Calculated properties

With rev-vdW-DF2, we obtain for Nb4SbO8(PO4)3 (P-4) a net magnetization of 0.00 μ_B/atom.
Calculations on a copper self-interstitial in 2H-CuScO2 (P6_3/mmc) with r2SCAN with HSE06 band edges (remark: further charges may be stable) yield a transition level ε(+1/-1) measured from the VBM of 2.62 eV and a transition level ε(+1/-1) measured down from the CBM of 1.04 eV.
With r2SCAN+U, we obtain for the MnGa2F6 (110) surface (C2/c) (F termination above Ga and F, from the bulk band edges) an E_vac − E_VBM of 8.00 eV.
With r2SCAN+rVV10, we obtain for Ca2PI (R-3m) a formation energy from the elements of -1.65 eV atom⁻¹.
With r2SCAN+rVV10, we obtain for C4H8F2O6Pb2S2 (C2/c) an electric field gradient V_zz at F of -1.20 ×10²¹ V/m² and a fluorine electric field gradient (EFG) asymmetry parameter of 0.84.
With HSE06 hybrid DFT, we obtain for an indium atom occupying an aluminum site in melt-quenched amorphous Zr2Al2O7 (mean over sites) (remark: this method failed its lab check; a learned potential made the glass) an effective on-site correlation energy U at charge -1 of -0.60 eV.
With r2SCAN meta-GGA, we obtain for Sc3In2Al (P4/mmm) an average volume of scandium atoms by Bader partitioning of 13.5 Å^3, an average volume of indium atoms by Bader partitioning of 30.0 Å^3 and an average volume of aluminum atoms by Bader partitioning of 27.4 Å^3.
Calculations on ScAs(100) (Fm-3m) grown on BeSe(100) (F-43m) with r2SCAN+rVV10 yield a shortest film–substrate distance of 2.19 Å and an interface dipole potential of -0.99 eV.